r2SCAN+U run on AlVO₃ in Pnma, #62 finished: valence band edge splitting ΔEv between spin channels = 1.62 eV, opposite-spin CBM relative to the overall CBM = 1.18 eV
r2SCAN+U run on h-lutetium manganite in P6₃cm, #185 finished: valence band edge splitting ΔEv between spin channels = 0.47 eV, opposite-spin CBM relative to the overall CBM = 0.61 eV
r2SCAN+U run on NaAc2WO6 in R-3 finished: valence band edge splitting ΔEv between spin channels = 2.35 eV, opposite-spin CBM relative to the overall CBM = 0.37 eV
r2SCAN+rVV10 run on C₄H₆CuO₆ in P2₁/c, #14 finished: valence band edge splitting ΔEv between spin channels = 0.08 eV, opposite-spin CBM relative to the overall CBM = 2.86 eV
r2SCAN+rVV10 run on C₂₈H₃₂Cl₂MnN₈O₂ in P-1, #2 finished: valence band edge splitting ΔEv between spin channels = 1.81 eV, opposite-spin CBM relative to the overall CBM = 0.02 eV
r2SCAN run on Ca₂AmSbO₆ in Pc, #7 finished: valence band edge splitting ΔEv between spin channels = 1.79 eV, opposite-spin CBM relative to the overall CBM = 2.12 eV
r2SCAN+rVV10 run on C₂₀H₂₀CoN₆O₁₀ in P-1, #2 finished: valence band edge splitting ΔEv between spin channels = 0.38 eV, opposite-spin CBM relative to the overall CBM = 0.00 eV
r2SCAN run on Cs(BF₄)₂ in C2/m, #12 finished: valence band edge splitting ΔEv between spin channels = 0.02 eV, opposite-spin CBM relative to the overall CBM = 8.15 eV
r2SCAN+U run on LiAgNpCl₆ in P-31c, #163 finished: valence band edge splitting ΔEv between spin channels = 0.00 eV, opposite-spin CBM relative to the overall CBM = 0.71 eV
r2SCAN+U+rVV10 run on KPbVCl₆ in P312, #149 finished: valence band edge splitting ΔEv between spin channels = 0.75 eV, opposite-spin CBM relative to the overall CBM = 1.28 eV
r2SCAN run on RbGdBeF₆ in P2₁/m, #11 finished: valence band edge splitting ΔEv between spin channels = 0.29 eV, opposite-spin CBM relative to the overall CBM = 1.43 eV
r2SCAN+U run on Mn₃Cr(PO₄)₆ in R3, #146 finished: valence band edge splitting ΔEv between spin channels = 0.04 eV, opposite-spin CBM relative to the overall CBM = 1.10 eV
r2SCAN+U run on Rb4CuZn3F12 in I4/mmm finished: valence band edge splitting ΔEv between spin channels = 0.27 eV, opposite-spin CBM relative to the overall CBM = 2.06 eV
r2SCAN run on BaGdF₅ (barium gadolinium fluoride) in C2/c, #15 finished: valence band edge splitting ΔEv between spin channels = 0.34 eV, opposite-spin CBM relative to the overall CBM = 1.21 eV
r2SCAN+U run on Ba₂CrO₄ in Pnma, #62 finished: valence band edge splitting ΔEv between spin channels = 0.06 eV, opposite-spin CBM relative to the overall CBM = 0.19 eV
r2SCAN+U+rVV10 run on KSn₂VF₈ in P-1, #2 finished: valence band edge splitting ΔEv between spin channels = 0.49 eV, opposite-spin CBM relative to the overall CBM = 0.95 eV
r2SCAN+U run on Na₂SrPuF₈ in I-4m2, #119 finished: valence band edge splitting ΔEv between spin channels = 1.23 eV, opposite-spin CBM relative to the overall CBM = 1.00 eV
r2SCAN+rVV10 run on C₈H₁₂N₂NiO₄S₂ in P2₁, #4 finished: valence band edge splitting ΔEv between spin channels = 0.41 eV, opposite-spin CBM relative to the overall CBM = 0.57 eV
r2SCAN+U run on Cr₂PaMoO₈ in C2, #5 finished: valence band edge splitting ΔEv between spin channels = 1.20 eV, opposite-spin CBM relative to the overall CBM = 0.85 eV
r2SCAN+U run on Na2CaUO4 in P2/m finished: valence band edge splitting ΔEv between spin channels = 2.81 eV, opposite-spin CBM relative to the overall CBM = 0.28 eV
r2SCAN run on Gd(SeO₃)F in P-1, #2 finished: valence band edge splitting ΔEv between spin channels = 0.06 eV, opposite-spin CBM relative to the overall CBM = 0.22 eV
r2SCAN run on Ca11Mn2N10 in Cm finished: valence band edge splitting ΔEv between spin channels = 0.30 eV, opposite-spin CBM relative to the overall CBM = 0.59 eV
r2SCAN+U+rVV10 run on K₂NiCl₅ in I4mm, #107 finished: valence band edge splitting ΔEv between spin channels = 0.13 eV, opposite-spin CBM relative to the overall CBM = 1.47 eV
r2SCAN+rVV10 run on C₁₁H₈N₃NiS₄ in P-1, #2 finished: valence band edge splitting ΔEv between spin channels = 0.73 eV, opposite-spin CBM relative to the overall CBM = 0.95 eV